Calculated properties

We ran r2SCAN meta-GGA on PaK5O5 (C2/m, no. 12) and found that its field gradient Vzz (Pa) is 44.0 ×10²¹ V/m² and its field gradient's asymmetry (Pa) is 0.14. When Dy2SmRb3S6 (C2/m, no. 12) is calculated with HSE06 hybrid DFT (remark: 4f levels left out), the calculated band gap is 3.2 eV. When C2H3InO5 (I-42d, no. 122) is calculated with r2SCAN and r2SCAN+rVV10, the largest Pockels coefficient is 0.23 pm/V, the largest n3r is 0.99 pm/V and the largest n3r over the permittivity along the field is 0.18 pm/V. We ran LC-ωPBE on Li2PbCrO4 (I-42m) and found that its lowest optical phonon at the zone centre (negative if imaginary) is -42.72 cm⁻¹.